Computed values

Heusler ScCu2In (Fm-3m) by DFT (r2SCAN) → phonon cutoff energy 30 meV
Nb<sub>3</sub>Ru<sub>5</sub>B<sub>2</sub> (P4/mbm) by DFT (r2SCAN) → phonon cutoff energy 84 meV